Calculated properties

Cs3RbKI5 [R3m] by r2SCAN+rVV10 => maximum n⁷p²/(ρv) for Brillouin scattering 242.6 10⁻⁹ m² s/kg, pressure dependence of the mean index of refraction d⟨n⟩/dP 39.14 10⁻³ per GPa, maximum stress-optic constant C 11.7 per TPa, highest AO figure of merit for longitudinal acoustic waves 31.98 10⁻¹⁵ s³/kg
Ba2SbCl [R-3m, No. 166] by r2SCAN+rVV10 => maximum n⁷p²/(ρv) for Brillouin scattering 2423.1 10⁻⁹ m² s/kg, pressure dependence of the mean index of refraction d⟨n⟩/dP 72.03 10⁻³ per GPa, maximum stress-optic constant C 132.51 per TPa